Computed values

Compound	Space group	System	experimental value	Theory	Remark	Result
BiCrF5	C2/c	-	-	r²SCAN+U	-	mean-field critical temperature 5.8 K; T_CW -7.0 K
SrLa3Fe4O12	Pm	-	-	r²SCAN+U	-	ΔE_f -2.69 eV atom⁻¹
Ba2ScBiO6	R-3	-	-	DFT-HSE06	doubtful	V/N 14.6 A^3/atom
ZnSi2O5	P21/c	-	-	r²SCAN+rVV10	-	V/N 12.2 A^3/atom
C10H8I2F2N2Pt	P-1	under 0.5 GPa pressure	-	DD-RSH-CAM	-	computed E_g 4.40 eV
Ru2O2F3	C2/c	-	-	DFT-r2SCAN	-	bulk modulus divided by modulus of rigidity 1.87; longitudinal elastic wave velocity (v_l) 5.83 km/s; transverse wave speed c_T 3.26 km/s; average sound velocity 3.62 km/s; Debye characteristic temperature 484 K; κ_L,min 1.4 W/mK
RuNb2Cr2N5	Imm2	-	-	PBEsol+DMFT	-	largest long-lived d-shell local moment in the paramagnetic state 2.204 μB; largest instantaneous d-shell moment m_inst 2.644 μB
ScRu2Si	Fm-3m	-	-	DFT-r2SCAN	-	Bader partial charge averaged over Sc sites 1.48 e; Bader partial charge averaged over Ru sites -0.82 e; Bader partial charge averaged over Si sites 0.17 e
C8H16N2NiS2	C2/c	-	-	r²SCAN+rVV10	-	nearest-neighbour bond length d(H–C) 1.09 angstrom; nearest-neighbour bond length d(N–C) 1.48 angstrom; nearest-neighbour bond length d(C–S) 1.84 angstrom; nearest-neighbour bond length d(N–Ni) 1.92 angstrom
Na4PdPtH4	P4/mmm	-	-	DFT-r2SCAN	-	imaginary part of the interband dielectric function at 3 eV 2.3; imaginary part of the interband dielectric function at 5 eV 1.9
HfRh2Pd	P4/mmm	-	-	LAK	-	V/N 16.0 A^3/atom
m-ZrO2	-	-	thermal conductivity 7.1 W/(m K) (monoclinic, ceramic, 298 K)	DFT-r2SCAN	-	lowest optical-branch frequency at the BZ center (negative for an imaginary mode) 102.7 cm^-1; κ_l,avg (300 K) 10.49 W/mK; directionally averaged lattice thermal conductivity at 300 K without isotope scattering 10.60 W/mK